Simulation summary

r²SCAN+rVV10 predicts that AcZn2GeSi (space group P4/nmm) has a conventional cell volume (10 atoms) of 201.5 Å³.

DFT-PBEsol gives zircon-type scandium vanadate a conventional cell volume (Z = 4) of 278.5 Å³.

DFT-r2SCAN gives bismuth scandate (space group C2/c) a conventional cell volume (40 atoms) of 550.8 Å³.

MACE-MPA-0 (machine-learned potential) predicts that indium monosulfide (space group Pnma) has a conventional cell volume (8 atoms) of 190.9 Å³.

PET-MAD (a learned potential that was trained on r²SCAN), at its own relaxed structure and not DFT's predicts that C11b Hf₂Cu has a conventional cell volume of 110.5 Å³, a number of formula units Z of 2 and a volume per atom of 18.41 Å³.

DFT-PBE gives ordered Ta₀.₅Nb₀.₅Co₂ (space group P3̄m1) a conventional cell volume (12 atoms) of 152.8 Å³.

SCAN gives Ba2InSbSe5 (space group Cmc21) a conventional cell volume (Z = 4) of 1097 Å³ and a volume per atom of 30.46 Å³.

PBE+D3(BJ) predicts that SnMgO2 (space group P4mm) has a conventional cell volume of 68.37 Å³ and a number of atoms in the cell of 4.

DFT-HSE06 gives W₂VO₆ (space group P4₂/mnm) a conventional cell volume of 193.0 Å³ and a number of formula units Z of 2.

SevenNet-0 (machine-learned potential) predicts that orthorhombic strontium hafnate (space group Pnma) has a conventional cell volume of 277.7 Å³, a number of atoms in the cell of 20 and a volume per atom of 13.88 Å³.

r²SCAN+U gives Ra₃Mo₂O₉ (space group Cm) a conventional cell volume (28 atoms) of 435.7 Å³.

DFT-PBEsol predicts that Tl₂CdGeS₄ (space group I4̄2m) has a conventional cell volume (16 atoms) of 383.2 Å³.

DFT-r2SCAN gives V₄Al₃ (space group I4/mmm) a conventional cell volume of 198.5 Å³ and a number of atoms in the cell of 14.

DFT (LDA) gives SnSe (space group P21/m) (remark: doubtful) a conventional cell volume (Z = 2) of 99.29 Å³ and a volume per atom of 24.82 Å³.

SevenNet-l3i5 (machine-learned potential) predicts that TiV₃N₄ (space group Pm3̄m) has a conventional cell volume (8 atoms) of 72.10 Å³.

DFT-PBE predicts that NbRu (space group P4/mmm) has a conventional cell volume of 31.96 Å³ and a number of formula units Z of 1.

r²SCAN+rVV10 predicts that Ag₃Ru₄Te₈SBr (space group P2₁) has a conventional cell volume of 1540 Å³ and a number of atoms in the cell of 68.

DFT-PBEsol predicts that ordered Sr₀.₇₅Ca₀.₂₅O (space group Pm3̄m) has a conventional cell volume of 129.4 Å³, a number of atoms in the cell of 8 and a volume per atom of 16.17 Å³.

HISS predicts that Cd₂HgBe₂S₅ (space group R3m) has a conventional cell volume (hexagonal axes, Z = 3) of 616.8 Å³.

PET-OMat-S (machine-learned potential) predicts that CrVO4-type indium vanadate has a conventional cell volume of 344.6 Å³ and a number of atoms in the cell of 24.

rev-vdW-DF2 predicts that titanium tribromide (space group Fddd) has a conventional cell volume of 1710 Å³ and a number of formula units Z of 16.

r²SCAN+SOC gives La₂YSc (space group Pmmm) a conventional cell volume (Z = 1) of 131.6 Å³ and a volume per atom of 32.89 Å³.

DFT-r2SCAN gives Sc₃Ge₂ (space group I4/mcm) a conventional cell volume of 1585 Å³ and a number of formula units Z of 16.

DFT-r2SCAN gives Ga₄SnO₇ (space group Pmn2₁) a conventional cell volume of 349.7 Å³, a number of atoms in the cell of 24 and a volume per atom of 14.57 Å³.